With PBEsol, we obtain for Cr4Al11 (P-1) (uniaxially strained by +3.6% along [100]) a longest Al bond length in the first coordination shell of 3.320 Å and an average strain perpendicular to the loading direction of -0.608 %.